Simulation summary

crystal	space group	system	theory	DOS within ~0.2 eV of E_F [states/eV per atom]
tetragonal La4PdRh(101) surface	No. 124	4.7 Å film	HSEsol	0.778